crystal  method  unit-cell volume (Z = 3) [Å³]
β-Nb2N  MACE-MPA-0 (machine-learned potential)  124.4